At the GGA-PBEsol level, sodium mercury bromide (NaHgBr3) (Pm-3m) shows a unit-cell volume (Z = 1) of 164.9 Å³. According to rev-vdW-DF2, MoW3Se2Te6 (P3m1) has a unit cell volume of 289.6 Å³ and a number of formula units Z of 1.